DFT results

PET-OMAD-S (machine-learned potential) predicts that Ir4Bi4TeSe3 (R3) has a polycrystalline shear modulus in the Voigt-Reuss-Hill approximation of 69.84 GPa, an E_VRH of 176.6 GPa, a second-order elastic constant C11 of 218.0 GPa, a second-order elastic constant C12 of 81.81 GPa, a second-order elastic constant C13 of 81.00 GPa and a second-order elastic constant C33 of 201.4 GPa.

SevenNet-0 (machine-learned potential) gives LaAuIn5 (P4/mmm) a polycrystalline shear modulus in the Voigt-Reuss-Hill approximation of 8.96 GPa, an E_VRH of 25.31 GPa, a second-order elastic constant C11 of 57.74 GPa, a second-order elastic constant C12 of 41.68 GPa, a second-order elastic constant C13 of 44.45 GPa and a second-order elastic constant C33 of 60.35 GPa.

HSE06 hybrid DFT predicts that Cd2SeS (P3m1) (2/2 superlattice) has a polycrystalline shear modulus in the Voigt-Reuss-Hill approximation of 17.13 GPa, an E_VRH of 46.47 GPa, a Poisson's ratio (Hill) of 0.356, a vL (polycrystal) of 3.874 km s⁻¹, a transverse sound velocity vt of the polycrystalline aggregate of 1.830 km s⁻¹ and a Debye temperature from elastic wave velocities of 203.7 K.

PET-OMAD-S (machine-learned potential) gives CGe2Si2 (R3m) a polycrystalline shear modulus in the Voigt-Reuss-Hill approximation of 50.88 GPa, an E_VRH of 130.3 GPa, a second-order elastic constant C11 of 156.8 GPa, a second-order elastic constant C12 of 51.83 GPa, a second-order elastic constant C13 of 65.55 GPa and a second-order elastic constant C33 of 230.9 GPa.

PET-OMat-S (machine-learned potential) predicts that CaNi3ZnAl (P2/m) has a polycrystalline shear modulus in the Voigt-Reuss-Hill approximation of 54.20 GPa, an E_VRH of 138.1 GPa, a Poisson's ratio (Hill) of 0.274, a vL (polycrystal) of 5.547 km s⁻¹, a transverse sound velocity vt of the polycrystalline aggregate of 3.094 km s⁻¹ and a Debye temperature from elastic wave velocities of 415.1 K.

PET-OMAD-S (machine-learned potential) gives Cd5SSe2Te2 (R3m) a polycrystalline shear modulus in the Voigt-Reuss-Hill approximation of 23.94 GPa, an E_VRH of 63.63 GPa, a second-order elastic constant C11 of 90.72 GPa, a second-order elastic constant C12 of 43.11 GPa, a second-order elastic constant C13 of 51.03 GPa and a second-order elastic constant C33 of 85.96 GPa.

MACE-MPA-0 (machine-learned potential) gives Sr2Al2O5 (C2/m) a polycrystalline shear modulus in the Voigt-Reuss-Hill approximation of 62.68 GPa, an E_VRH of 156.8 GPa, a Poisson's ratio (Hill) of 0.251, a vL (polycrystal) of 6.597 km s⁻¹, a transverse sound velocity vt of the polycrystalline aggregate of 3.803 km s⁻¹ and a Debye temperature from elastic wave velocities of 532.4 K.

MACE-MPA-0 (machine-learned potential) gives FeCo2Sn4 (I4/mmm) a polycrystalline shear modulus in the Voigt-Reuss-Hill approximation of 25.06 GPa, an E_VRH of 67.69 GPa, a second-order elastic constant C11 of 121.5 GPa, a second-order elastic constant C12 of 48.12 GPa, a second-order elastic constant C13 of 53.56 GPa and a second-order elastic constant C33 of 126.9 GPa.